We ran r2SCAN on Ag8Cd (I4/mmm) and found that its phonon-limited resistivity at 300 K along the most conductive direction (r2SCAN, with any spin-orbit correction) is 2.55 μΩ-cm.
We ran r2SCAN on Al3Be17Co4 (I-42m) (spin-orbit: if heavy) and found that its phonon-limited resistivity at 300 K along the most conductive direction (r2SCAN, with any spin-orbit correction) is 20.40 μΩ-cm, its resistivity anisotropy ρ_max/ρ_min (r2SCAN, with any spin-orbit correction) is 1.05, its r2SCAN Ziman electron-phonon resistivity at 77 K, SOC-corrected where applicable is 0.80 μΩ-cm, its temperature coefficient of resistivity (TCR) due to electron-phonon scattering at 300 K is 0.529 % per K, its Drude relaxation time at 300 K (r2SCAN, with any spin-orbit correction) is 29.6 fs and its plasma frequency (r2SCAN, with any SOC correction) is 2.83 eV.